Computed values

HSE06 with spin–orbit coupling run on zirconium molybdenum oxide (ZrMoO5) (No. 15), holes finished: S at carrier concentration 1e+18 cm⁻³ and T = 600 K = 721 uV/K, S at carrier concentration 1e+19 cm⁻³ and T = 600 K = 522 uV/K, S at carrier concentration 1e+20 cm⁻³ and T = 600 K = 323 uV/K, S at carrier concentration 1e+21 cm⁻³ and T = 600 K = 111 uV/K
r2SCAN with spin–orbit coupling run on half-Heusler LiInGe, holes (remark: The undoped crystal's own electrons and holes change the coefficient by 10 μV/K or more up to 10¹⁸ per cm³ at 300 K, up to 10¹⁹ at 600 K and up to 10²⁰ at 900 K, and the second set's often at heavier doping and lower temperature too. Those values, of which some even have their sign reversed, hang on the gap, and on giving electrons and holes the same relaxation time. r2SCAN can close a real gap) finished: S at carrier concentration 1e+18 cm⁻³ and T = 600 K = -47 uV/K, S at carrier concentration 1e+19 cm⁻³ and T = 600 K = 158 uV/K, S at carrier concentration 1e+20 cm⁻³ and T = 600 K = 143 uV/K
r2SCAN with spin–orbit coupling run on magnesium gold aluminum selenide (Mg2AuAlSe4) (No. 121), holes finished: S at carrier concentration 1e+18 cm⁻³ and T = 600 K = 790 uV/K, S at carrier concentration 1e+19 cm⁻³ and T = 600 K = 592 uV/K, S at carrier concentration 1e+20 cm⁻³ and T = 600 K = 394 uV/K, S at carrier concentration 1e+21 cm⁻³ and T = 600 K = 198 uV/K
HSE06 with spin–orbit coupling run on magnesium zinc selenide (MgZn2Se3) (No. 9), holes finished: S at carrier concentration 1e+18 cm⁻³ and T = 600 K = 628 uV/K, S at carrier concentration 1e+19 cm⁻³ and T = 600 K = 431 uV/K, S at carrier concentration 1e+20 cm⁻³ and T = 600 K = 241 uV/K, S at carrier concentration 1e+21 cm⁻³ and T = 600 K = 98 uV/K
HSE06 with spin–orbit coupling run on AgIn2SbTe2 (No. 36), electron transport finished: S at carrier concentration 1e+18 cm⁻³ and T = 600 K = -238 uV/K, S at carrier concentration 1e+19 cm⁻³ and T = 600 K = -106 uV/K, S at carrier concentration 1e+20 cm⁻³ and T = 600 K = -97 uV/K
r2SCAN with spin–orbit coupling run on CsSmO2 (P63/mmc), electrons finished: S at carrier concentration 1e+18 cm⁻³ and T = 600 K = -608 uV/K, S at carrier concentration 1e+19 cm⁻³ and T = 600 K = -411 uV/K, S at carrier concentration 1e+20 cm⁻³ and T = 600 K = -220 uV/K, S at carrier concentration 1e+21 cm⁻³ and T = 600 K = -70 uV/K
r2SCAN with spin–orbit coupling run on copper indium sulfide (No. 33), holes (remark: The undoped crystal's own electrons and holes change the coefficient by 10 μV/K or more up to 10¹⁹ per cm³ at 600 K and up to 10²⁰ at 900 K, and the second set's often at heavier doping and lower temperature too. Those values, of which some even have their sign reversed, hang on the gap, and on giving electrons and holes the same relaxation time. r2SCAN usually makes a gap too narrow. HSE06 gives these bands a gap of 1.21 eV) finished: S at carrier concentration 1e+18 cm⁻³ and T = 600 K = -102 uV/K, S at carrier concentration 1e+19 cm⁻³ and T = 600 K = 456 uV/K, S at carrier concentration 1e+20 cm⁻³ and T = 600 K = 304 uV/K, S at carrier concentration 1e+21 cm⁻³ and T = 600 K = 131 uV/K
r2SCAN with spin–orbit coupling run on silver gallium tin telluride (AgGaSnTe4) (No. 82), electron transport (remark: The undoped crystal's own electrons and holes change the coefficient by 10 μV/K or more up to 10¹⁹ per cm³ at 900 K, and the second set's often at heavier doping and lower temperature too. Those values hang on the gap, and on giving electrons and holes the same relaxation time. r2SCAN usually makes a gap too narrow. HSE06 gives these bands a gap of 0.96 eV) finished: S at carrier concentration 1e+18 cm⁻³ and T = 600 K = -486 uV/K, S at carrier concentration 1e+19 cm⁻³ and T = 600 K = -300 uV/K, S at carrier concentration 1e+20 cm⁻³ and T = 600 K = -148 uV/K, S at carrier concentration 1e+21 cm⁻³ and T = 600 K = -77 uV/K
r2SCAN with spin–orbit coupling run on InGeSe3 (No. 162), holes (remark: The undoped crystal's own electrons and holes change the coefficient by 10 μV/K or more up to 10¹⁸ per cm³ at 900 K, and the second set's often at heavier doping and lower temperature too. Those values hang on the gap, and on giving electrons and holes the same relaxation time. r2SCAN usually makes a gap too narrow. HSE06 gives these bands a gap of 1.38 eV) finished: S at carrier concentration 1e+18 cm⁻³ and T = 600 K = 683 uV/K, S at carrier concentration 1e+19 cm⁻³ and T = 600 K = 484 uV/K, S at carrier concentration 1e+20 cm⁻³ and T = 600 K = 287 uV/K, S at carrier concentration 1e+21 cm⁻³ and T = 600 K = 107 uV/K
r2SCAN with spin–orbit coupling run on Au2SnF8 (P-1), electrons finished: S at carrier concentration 1e+18 cm⁻³ and T = 600 K = -805 uV/K, S at carrier concentration 1e+19 cm⁻³ and T = 600 K = -606 uV/K, S at carrier concentration 1e+20 cm⁻³ and T = 600 K = -408 uV/K, S at carrier concentration 1e+21 cm⁻³ and T = 600 K = -204 uV/K
HSE06 with spin–orbit coupling run on magnesium mercury selenide (MgHgSe2) (No. 160), electron transport finished: S at carrier concentration 1e+18 cm⁻³ and T = 600 K = -297 uV/K, S at carrier concentration 1e+19 cm⁻³ and T = 600 K = -127 uV/K
HSE06 with spin–orbit coupling run on RbNa2BO3 (No. 59), electron transport finished: S at carrier concentration 1e+18 cm⁻³ and T = 600 K = -485 uV/K, S at carrier concentration 1e+19 cm⁻³ and T = 600 K = -290 uV/K, S at carrier concentration 1e+20 cm⁻³ and T = 600 K = -118 uV/K
r2SCAN with spin–orbit coupling run on zinc triflate (No. 148), electron transport finished: S at carrier concentration 1e+18 cm⁻³ and T = 600 K = -645 uV/K, S at carrier concentration 1e+19 cm⁻³ and T = 600 K = -446 uV/K, S at carrier concentration 1e+20 cm⁻³ and T = 600 K = -250 uV/K, S at carrier concentration 1e+21 cm⁻³ and T = 600 K = -79 uV/K
r2SCAN with spin–orbit coupling run on Al2AsP (No. 115), electron transport finished: S at carrier concentration 1e+18 cm⁻³ and T = 600 K = -445 uV/K, S at carrier concentration 1e+19 cm⁻³ and T = 600 K = -254 uV/K, S at carrier concentration 1e+20 cm⁻³ and T = 600 K = -113 uV/K
r2SCAN with spin–orbit coupling run on ZnInAsTe (No. 160), holes (remark: The undoped crystal's own electrons and holes change the coefficient by 10 μV/K or more up to 10¹⁸ per cm³ at 600 K and up to 10¹⁹ at 900 K, and the second set's often at heavier doping and lower temperature too. Those values hang on the gap, and on giving electrons and holes the same relaxation time. r2SCAN usually makes a gap too narrow. HSE06 gives these bands a gap of 0.81 eV) finished: S at carrier concentration 1e+18 cm⁻³ and T = 600 K = 525 uV/K, S at carrier concentration 1e+19 cm⁻³ and T = 600 K = 357 uV/K, S at carrier concentration 1e+20 cm⁻³ and T = 600 K = 176 uV/K, S at carrier concentration 1e+21 cm⁻³ and T = 600 K = 66 uV/K
r2SCAN with spin–orbit coupling run on CuGaO2 (Pna21), electrons (remark: The undoped crystal's own electrons and holes change the coefficient by 10 μV/K or more up to 10¹⁹ per cm³ at 600 K and up to 10¹⁹ at 900 K, and the second set's often at heavier doping and lower temperature too. Those values hang on the gap, and on giving electrons and holes the same relaxation time. r2SCAN usually makes a gap too narrow. HSE06 gives these bands a gap of 1.53 eV) finished: S at carrier concentration 1e+18 cm⁻³ and T = 600 K = -412 uV/K, S at carrier concentration 1e+19 cm⁻³ and T = 600 K = -351 uV/K, S at carrier concentration 1e+20 cm⁻³ and T = 600 K = -176 uV/K, S at carrier concentration 1e+21 cm⁻³ and T = 600 K = -45 uV/K
r2SCAN with spin–orbit coupling run on Ca2SeS (No. 166), holes finished: S at carrier concentration 1e+18 cm⁻³ and T = 600 K = 580 uV/K, S at carrier concentration 1e+19 cm⁻³ and T = 600 K = 385 uV/K, S at carrier concentration 1e+20 cm⁻³ and T = 600 K = 207 uV/K, S at carrier concentration 1e+21 cm⁻³ and T = 600 K = 83 uV/K
HSE06 with spin–orbit coupling run on barium niobium oxide (Ba2Nb2O7) (No. 36), electron transport finished: S at carrier concentration 1e+18 cm⁻³ and T = 600 K = -659 uV/K, S at carrier concentration 1e+19 cm⁻³ and T = 600 K = -462 uV/K, S at carrier concentration 1e+20 cm⁻³ and T = 600 K = -269 uV/K, S at carrier concentration 1e+21 cm⁻³ and T = 600 K = -115 uV/K
r2SCAN with spin–orbit coupling run on CaLaON (No. 123), holes (remark: The undoped crystal's own electrons and holes change the coefficient by 10 μV/K or more up to 10¹⁹ per cm³ at 600 K and up to 10²⁰ at 900 K, and the second set's often at heavier doping and lower temperature too. Those values, of which some even have their sign reversed, hang on the gap, and on giving electrons and holes the same relaxation time. r2SCAN usually makes a gap too narrow. HSE06 gives these bands a gap of 0.90 eV) finished: S at carrier concentration 1e+18 cm⁻³ and T = 600 K = -8 uV/K, S at carrier concentration 1e+19 cm⁻³ and T = 600 K = 310 uV/K, S at carrier concentration 1e+20 cm⁻³ and T = 600 K = 209 uV/K, S at carrier concentration 1e+21 cm⁻³ and T = 600 K = 93 uV/K
r2SCAN with spin–orbit coupling run on copper indium gallium sulfide (Cu2InGaS4) (No. 121), holes (remark: The undoped crystal's own electrons and holes change the coefficient by 10 μV/K or more up to 10¹⁸ per cm³ at 600 K and up to 10¹⁹ at 900 K, and the second set's often at heavier doping and lower temperature too. Those values, of which some even have their sign reversed, hang on the gap, and on giving electrons and holes the same relaxation time. r2SCAN usually makes a gap too narrow. HSE06 gives these bands a gap of 1.42 eV) finished: S at carrier concentration 1e+18 cm⁻³ and T = 600 K = 601 uV/K, S at carrier concentration 1e+19 cm⁻³ and T = 600 K = 489 uV/K, S at carrier concentration 1e+20 cm⁻³ and T = 600 K = 298 uV/K, S at carrier concentration 1e+21 cm⁻³ and T = 600 K = 137 uV/K
r2SCAN with spin–orbit coupling run on K4CdBr6 (R-3c), holes (remark: The holes are so heavy that they may hop rather than move in bands, which the calculation assumes) finished: S at carrier concentration 1e+18 cm⁻³ and T = 600 K = 796 uV/K, S at carrier concentration 1e+19 cm⁻³ and T = 600 K = 598 uV/K, S at carrier concentration 1e+20 cm⁻³ and T = 600 K = 400 uV/K, S at carrier concentration 1e+21 cm⁻³ and T = 600 K = 202 uV/K
HSE06 with spin–orbit coupling run on 4H-zinc selenide, holes finished: S at carrier concentration 1e+18 cm⁻³ and T = 600 K = 590 uV/K, S at carrier concentration 1e+19 cm⁻³ and T = 600 K = 393 uV/K, S at carrier concentration 1e+20 cm⁻³ and T = 600 K = 202 uV/K, S at carrier concentration 1e+21 cm⁻³ and T = 600 K = 64 uV/K
HSE06 with spin–orbit coupling run on tungsten molybdenum telluride (WMoTe4) (No. 35), holes finished: S at carrier concentration 1e+18 cm⁻³ and T = 600 K = 585 uV/K, S at carrier concentration 1e+19 cm⁻³ and T = 600 K = 387 uV/K, S at carrier concentration 1e+20 cm⁻³ and T = 600 K = 198 uV/K, S at carrier concentration 1e+21 cm⁻³ and T = 600 K = 70 uV/K
r2SCAN with spin–orbit coupling run on cesium potassium samarium chloride (Cs2KSmCl6) (No. 225), electron transport finished: S at carrier concentration 1e+18 cm⁻³ and T = 600 K = -729 uV/K, S at carrier concentration 1e+19 cm⁻³ and T = 600 K = -531 uV/K, S at carrier concentration 1e+20 cm⁻³ and T = 600 K = -335 uV/K, S at carrier concentration 1e+21 cm⁻³ and T = 600 K = -149 uV/K